Computed values

Within r²SCAN+U, Sr2FeTiO6 in P4/mmm, #123 is found to have an E_hull of 10 meV/atom and a mass density of 5.32 g cm⁻³.

FrHF3 in P2_1/c, #14 was studied in DFT (r2SCAN), where its ⟨V_Bader⟩(Fr) equals 41.6 Å³, its ⟨V_Bader⟩(H) equals 0.9 Å³ and its ⟨V_Bader⟩(F) equals 17.1 Å³.

Free holes in pavonite (AgBi3S5) was studied in r²SCAN+SOC (remark: The undoped crystal's own electrons and holes change the coefficient by 10 μV/K or more up to 10¹⁹ per cm³ at 600 K and up to 10²⁰ at 900 K, and the second set's often at heavier doping and lower temperature too. Those values, of which some even have their sign reversed, hang on the gap, and on giving electrons and holes the same relaxation time. r2SCAN usually makes a gap too narrow), where its absolute Seebeck coefficient S(T = 300 K) at doping level N = 1e+18 cm⁻³ equals 478 μV/K, its absolute Seebeck coefficient S(T = 300 K) at doping level N = 1e+19 cm⁻³ equals 286 μV/K, its absolute Seebeck coefficient S(T = 300 K) at doping level N = 1e+20 cm⁻³ equals 139 μV/K and its absolute Seebeck coefficient S(T = 300 K) at doping level N = 1e+21 cm⁻³ equals 71 μV/K.

Within DFT (r2SCAN), the 99Ru Mössbauer spectrum of V5W4Ru in P4/mmm, #123 is found to have an isomer shift (IS) at the Ru site relative to Ru metal of 0.06 mm/s, a ruthenium nuclear quadrupole coupling e²Qq of -0.41 mm/s, a principal EFG component Vzz at the Ru site of -5.35 ×10²¹ V/m² and a ηQ(Ru) of 0.00.

Pt3ZrTeSe7 in P3m1 (at 1 GPa) was studied in rev-vdW-DF2, where its V/N equals 22.0 A^3/atom.

Within LDA (VWN), MoRh6Ga in P4/mmm, #123 is found to have a computed E_gap of 0.00 eV.

Within DFT (r2SCAN), lanthanum aluminate in P2_1/c, #14 is found to have a Bader partial charge averaged over La sites of 2.19 e, a Bader partial charge averaged over Al sites of 2.56 e and a Bader partial charge averaged over O sites of -1.58 e.

Within DFT (r2SCAN), HfTi2NiPd3As4 in Pm, #6 is found to have a principal EFG component Vzz at the Hf site of -9.35 ×10²¹ V/m², a ηQ(Hf) of 0.98, a Hf quadrupolar coupling magnitude of 762 MHz, a frequency of the uppermost Hf NQR line of 146 MHz, a principal EFG component Vzz at the Ni site of 1.05 ×10²¹ V/m² and a ηQ(Ni) of 0.06.